* NiCr (P4/mmm, No. 123): r2SCAN mass per unit volume 7.89 g/cc, energy above the convex hull of competing phases 3 meV per atom, cohesion energy 4.07 eV atom⁻¹, DOS(EF) 0.80 per eV per atom
* IrCa₂O₄ (I4₁/acd, No. 142): r2SCAN mass per unit volume 6.33 g/cc
* NiMg₁₆Sr₇P₁₆ (Cm, No. 8): PBEsol mass per unit volume 2.88 g/cc, energy above the convex hull of competing phases 82 meV per atom
* Zr₃HfO₈ (Pm, No. 6): r2SCAN mass per unit volume 7.978 g/cc, mean nearest-neighbour (NN) spacing 2.145 Å, lattice constant a 5.568 Å, b lattice parameter 3.342 Å, cell length c 6.491 Å, angle between the a and c axes of the conventional cell 90.16 deg
* a-Ta₂O₅-Nb₂O₅-La₂O₃ (molar ratio 67:24:9): r2SCAN+rVV10 (remark: a learned potential made the glass) mass density ρm 6.879 g/cc, modulus of elasticity in tension 96.687 GPa, mean cation coordination number 6.000, mean bond length ⟨d⟩ 2.041 Å, per-atom formation energy -3.059 eV atom⁻¹
* Al₂ZnSiO₆ (Cmcm, No. 63): r2SCAN mass per unit volume 4.30 g/cc, energy above the convex hull of competing phases 28 meV per atom, cohesion energy 5.94 eV atom⁻¹
* Ir₈Ni₁₂FeRe₂B₆ (Fm-3m, No. 225): r2SCAN mass per unit volume 14.01 g/cc, energy above the convex hull of competing phases 36 meV per atom, cohesion energy 6.06 eV atom⁻¹, DOS(EF) 0.51 per eV per atom
* NbZr₃Cr₄F₂₄ (Pm, No. 6): r2SCAN+U mass per unit volume 3.13 g/cc
* Rh₂NiS₄ (C2/m, No. 12): r2SCAN mass per unit volume 5.75 g/cc, energy above the convex hull of competing phases 66 meV per atom, cohesion energy 4.43 eV atom⁻¹, DOS(EF) 0.04 per eV per atom
* Fe₅Ge₂ (R-3m, No. 166): r2SCAN mass per unit volume 8.12 g/cc, energy above the convex hull of competing phases 81 meV per atom, cohesion energy 4.43 eV atom⁻¹, DOS(EF) 0.47 per eV per atom
* NbTiLaO₆ (P3, No. 143): r2SCAN mass per unit volume 5.12 g/cc, energy above the convex hull of competing phases 21 meV per atom, cohesion energy 6.94 eV atom⁻¹
* a-W₇₂Y₁₅N₁₃: r2SCAN (remark: a learned potential made the glass) mass density ρm 14.211 g/cc, per-atom formation energy 0.125 eV atom⁻¹